GdCo3B2 (space group P6/mmm, no. 191) by r²SCAN → unit cell volume (Z = 1) 64.98 Å³, volume per atom 10.83 Å³
SnSSe (space group C2/m) by PBE+D3(BJ) → unit cell volume 287.8 Å³, number of formula units Z 4, volume per atom 23.98 Å³
Cs3TlSn4 (space group Ama2, no. 40) by GGA-PBE → unit cell volume 1604 Å³, number of atoms in the cell 32
antifluorite dipotassium selenide by GGA-PBEsol → unit cell volume (12 atoms) 439.3 Å³